DFT results

r2SCAN run on ZnNpF₆ [Fm-3m] finished: me* (DOS) = 22 m_e, effective density of states for electrons at T = 300 K = 2.6e+21 per cm³, E(next same-spin CB) − E(lowest CB) = 0.00 eV, opposite-spin CB edge relative to the overall CB minimum = 0.25 eV, density of states effective mass of holes = 36 m_e, effective density of states at the valence band edge at 300 K = 5.3e+21 per cm³
r2SCAN run on K₂Zn(NH₂)₄ [P-1] finished: me* (DOS) = 0.45 m_e, effective density of states for electrons at T = 300 K = 7.5e+18 per cm³, energy separation to the next conduction band = 2.31 eV, hole effective mass = 2.0 m_e, density of states effective mass of holes = 3.1 m_e, effective density of states at the valence band edge at 300 K = 1.3e+20 per cm³
r²SCAN+rVV10 run on C₂₄H₂₀FeN₁₀O₂ [P-1] finished: me* (DOS) = 8.1 m_e, effective density of states for electrons at T = 300 K = 5.8e+20 per cm³, E(next same-spin CB) − E(lowest CB) = 0.00 eV, density of states effective mass of holes = 12 m_e, effective density of states at the valence band edge at 300 K = 9.9e+20 per cm³, energy separation to the next valence band of the same spin = 1.29 eV
r²SCAN+rVV10 run on Si₂H₆S [Pbcn] finished: me* (DOS) = 1.1 m_e, effective density of states for electrons at T = 300 K = 2.8e+19 per cm³, energy separation to the next conduction band = 0.02 eV, hole effective mass = 8.7 m_e, density of states effective mass of holes = 8.6 m_e, effective density of states at the valence band edge at 300 K = 6.3e+20 per cm³
r²SCAN+rVV10 run on TcH₃C₂O₂Cl₂ [P-1] finished: me* (DOS) = 18 m_e, effective density of states for electrons at T = 300 K = 1.9e+21 per cm³, E(next same-spin CB) − E(lowest CB) = 0.00 eV, hole effective mass = 6.6 m_e, density of states effective mass of holes = 7.4 m_e, effective density of states at the valence band edge at 300 K = 5e+20 per cm³
r²SCAN+rVV10 run on NaLiCeCl₆ [P-31c] finished: me* (DOS) = 48 m_e, effective density of states for electrons at T = 300 K = 8.3e+21 per cm³, energy separation to the next conduction band = 0.00 eV, hole effective mass = 7.7 m_e, density of states effective mass of holes = 19 m_e, effective density of states at the valence band edge at 300 K = 2.1e+21 per cm³
r²SCAN+rVV10 run on CsTlBr₄ [P2₁2₁2₁] finished: me* (DOS) = 0.73 m_e, effective density of states for electrons at T = 300 K = 1.6e+19 per cm³, energy separation to the next conduction band = 0.05 eV, hole effective mass = 3.5 m_e, density of states effective mass of holes = 5.7 m_e, effective density of states at the valence band edge at 300 K = 3.4e+20 per cm³
r²SCAN+rVV10 run on Pb2GeS4 [P21/c] finished: me* (DOS) = 1.7 m_e, effective density of states for electrons at T = 300 K = 5.4e+19 per cm³, energy separation to the next conduction band = 0.00 eV, hole effective mass = 0.99 m_e, density of states effective mass of holes = 1.1 m_e, effective density of states at the valence band edge at 300 K = 2.9e+19 per cm³